Simulation summary

* CaB2S4 (space group Cccm): MACE-MPA-0 (machine-learned potential) cell volume (Z = 4) 507.7 Å³
* SrBeSi2N4 (space group P-62c): r²SCAN cell volume (Z = 2) 192.8 Å³, volume per atom 12.05 Å³
* Au1 I2 (space group C2/m): r²SCAN+D4 cell volume 446.2 Å³, number of atoms in the cell 12
* Be1 Cd1 S1 Se1 (space group R3m): GGA-PBEsol cell volume (hexagonal axes) 246.4 Å³, number of formula units Z 3
* MgGe2 (space group R-3m): LDA cell volume (hexagonal axes) 180.2 Å³, number of atoms in the cell 9
* Au3 Bi1 Se3 (space group R3c): r²SCAN+D4 cell volume (hexagonal axes) 1032 Å³, number of atoms in the cell 42
* Ag1 In1 Sb2 Se4 Te2 Tl2 (space group C2/m): r²SCAN cell volume (24 atoms) 684.0 Å³
* AgBO2 (space group P21/c): r²SCAN+rVV10 cell volume 197.1 Å³, number of atoms in the cell 16